Compound  Space group  Theory  Result
Hf₃Zn  Pm-3m  PET-OMat-S (machine-learned potential)  cell volume V (Z = 1) 80.14 Å³; volume per atom 20.04 Å³
In3Ga2P2Bi3  R3m  DFT (PBEsol)  cell volume V (hexagonal axes, Z = 3) 906.8 Å³
Zn₃InAlO₆  R3m  PET-OMAD-S (machine-learned potential)  cell volume V (hexagonal axes, 33 atoms) 378.3 Å³
Fe₃CoPtNi  P4mm  PET-OMat-S (machine-learned potential)  cell volume V 74.26 Å³; number of formula units Z 1
ordered PtCoGe₀.₅Si₁.₅  Pm  DFT (r2SCAN)  cell volume V (8 atoms) 108.1 Å³; volume per atom 13.51 Å³
TaB₆  P-3m1  DFT (r2SCAN)  cell volume V 466.5 Å³; number of formula units Z 8
zincblende SnGe  -  DFT (PBEsol)  cell volume V 228.8 Å³; number of formula units Z 4
Mn₄Co₃Ge  P-6m2  DFT (r2SCAN)  cell volume V (8 atoms) 102.8 Å³
BeGeSb2  I-42d  DFT-LDA  cell volume V 388.2 Å³; number of atoms in the cell 16; volume per atom 24.26 Å³
Be₈Si₈Sb₁₅N  C2  hybrid DFT (HSE06)  cell volume V (64 atoms) 1468 Å³; volume per atom 22.94 Å³
ThCu2As2  P-3m1  DFT (r2SCAN)  cell volume V (Z = 1) 98.80 Å³
W2S5O  I4/mmm  DFT (r2SCAN)  cell volume V 367.1 Å³; number of formula units Z 2; volume per atom 22.95 Å³
KCdGeO₃F  P-6m2  SevenNet-0 (machine-learned potential)  cell volume V 124.7 Å³; number of formula units Z 1
BaCu₂Sn₂  C2/m  r²SCAN+SOC  cell volume V 243.6 Å³; number of atoms in the cell 10
WB₃P₅  R3m  DFT (r2SCAN)  cell volume V (hexagonal axes) 356.1 Å³; number of formula units Z 3
ThUS3  Pnma  DFT (PBE)  cell volume V (Z = 4) 449.8 Å³
Al3GaP4  P-43m  revPBE+D3(BJ)  cell volume V 158.4 Å³; number of formula units Z 1; volume per atom 19.79 Å³
Ba₂Mn₂CoF₁₀  C2/m  PBE+U  cell volume V 892.8 Å³; number of atoms in the cell 60
In₃BP₄  Pmm2  GFN1-xTB (tight binding)  cell volume V (Z = 1) 179.1 Å³
MnAgAs  P6₃mc  DFT (r2SCAN)  cell volume V 111.5 Å³; number of atoms in the cell 6
cubic indium digermanate  -  DFT (r2SCAN)  cell volume V 923.5 Å³; number of formula units Z 8
InSnGeTe  R-3m  r²SCAN+rVV10  cell volume V (hexagonal axes) 769.0 Å³; number of atoms in the cell 24
InNi4  Immm  DFT (r2SCAN)  cell volume V 123.7 Å³; number of formula units Z 2
Ba₂CaMoO₆  C2/m  DFT (r2SCAN)  cell volume V 295.2 Å³; number of formula units Z 2; volume per atom 14.76 Å³
AgTaS₃  Pnma  DFT (r2SCAN)  cell volume V (20 atoms) 460.8 Å³
Zr₃Se  Cmcm  hybrid DFT (HSE06)  cell volume V (16 atoms) 329.4 Å³
Rh₃Sn  Pm-3m  DFT (PBE)  cell volume V 62.00 Å³; number of atoms in the cell 4
In₂B₂AsSb₃  P-4m2  MS1  cell volume V (8 atoms) 195.1 Å³
HfZrOsAu₂  I4mm  DFT (r2SCAN)  cell volume V (Z = 2) 180.0 Å³; volume per atom 18.00 Å³
RaNi₂S₄  P2₁/m  DFT (r2SCAN)  cell volume V (14 atoms) 295.4 Å³; volume per atom 21.10 Å³
AsTe  F-43m  r²SCAN+D3(BJ)  cell volume V 280.3 Å³; number of formula units Z 4; volume per atom 35.03 Å³
Sc₂NiGaO₆  R3  CHGNet 0.3.0 (machine-learned potential)  cell volume V (hexagonal axes, 30 atoms) 326.6 Å³